DFT results

Ba3Pd3Zn2 in Cmcm | r2SCAN meta-GGA | resistivity times mean free path along worst axis: 44.9 ×10⁻¹⁶ Ω m²
InGa₃Sn₃ intermetallic in R3̄ | r2SCAN meta-GGA | resistivity times mean free path along worst axis: 14.7 ×10⁻¹⁶ Ω m²
Sr₃Ga₂SnSi (strontium gallium tin silicide) in Imm2 | r2SCAN meta-GGA | resistivity times mean free path along worst axis: 208 ×10⁻¹⁶ Ω m²
La6IrSe5 in C2/m | r2SCAN+rVV10 | resistivity times mean free path along worst axis: 47.0 ×10⁻¹⁶ Ω m² | spin polarisation of current: -32 %
Ca₂Pt₂Sn₃ intermetallic in C2/m | r2SCAN meta-GGA | resistivity times mean free path along worst axis: 21.3 ×10⁻¹⁶ Ω m²
Ta₃VRu₂ intermetallic in P4/mmm | r2SCAN meta-GGA | resistivity times mean free path along worst axis: 29.7 ×10⁻¹⁶ Ω m²
Ta4Ru5Rh in C2/m | r2SCAN meta-GGA | resistivity times mean free path along worst axis: 38.8 ×10⁻¹⁶ Ω m²
Ba₃Zn₃Al intermetallic in Cmcm | r2SCAN meta-GGA | resistivity times mean free path along worst axis: 92.4 ×10⁻¹⁶ Ω m²
Zr₄Zn₃Al intermetallic in P4/mmm | r2SCAN meta-GGA | resistivity times mean free path along worst axis: 25.5 ×10⁻¹⁶ Ω m²
ScPtSi₃ (scandium platinum silicide) in P2/m | r2SCAN meta-GGA | resistivity times mean free path along worst axis: 56.8 ×10⁻¹⁶ Ω m²
FeCoB₂ (iron cobalt boride) in Pmn2₁ | r2SCAN meta-GGA | resistivity times mean free path along worst axis: 17.5 ×10⁻¹⁶ Ω m² | spin polarisation of current: -9 %
Sc₃CoAl₅ intermetallic in Amm2 | r2SCAN meta-GGA | resistivity times mean free path along worst axis: 33.8 ×10⁻¹⁶ Ω m²
Ti₂CuZn intermetallic in P4/mmm | r2SCAN meta-GGA | resistivity times mean free path along worst axis: 10.5 ×10⁻¹⁶ Ω m² | spin polarisation of current: -15 %
Hf₂InP (hafnium indium phosphide) in R3̄m | r2SCAN meta-GGA | resistivity times mean free path along worst axis: 25.2 ×10⁻¹⁶ Ω m²
Ta₆W₅Ga intermetallic in Immm | r2SCAN meta-GGA | resistivity times mean free path along worst axis: 13.9 ×10⁻¹⁶ Ω m²
SbSe₃Sn₂Y₆ in C2/m | r2SCAN+rVV10 | resistivity times mean free path along worst axis: 39.4 ×10⁻¹⁶ Ω m²
PaPu₄O₁₀ (protactinium plutonium oxide) in I4/m | r2SCAN+U | resistivity times mean free path along worst axis: 93.7 ×10⁻¹⁶ Ω m² | spin polarisation of current: 100 %
ordered PdSn₀.₂₅Si₀.₇₅ in Pm | r2SCAN meta-GGA | resistivity times mean free path along worst axis: 18.8 ×10⁻¹⁶ Ω m²
CaY₂Ni₉ intermetallic in R3̄m | r2SCAN meta-GGA | resistivity times mean free path along worst axis: 21.7 ×10⁻¹⁶ Ω m² | spin polarisation of current: -5 %
Ni₂GaAs (nickel gallium arsenide) in P2₁/c | r2SCAN meta-GGA | resistivity times mean free path along worst axis: 20.7 ×10⁻¹⁶ Ω m²